Calculated properties

Formula & Space group & Case & Method & Remark & Metastable (-/2-) level relative to the valence band maximum [eV] & Metastable (-/2-) level's depth below the conduction band minimum [eV] \\
\hline
alpha-quartz O₂Si & P3₂21 & interstitial copper adjacent to boron replacing silicon & HSE06 hybrid DFT & the host may rearrange around B_Si–Cu_i(-2) & 6.09 & 1.69 \\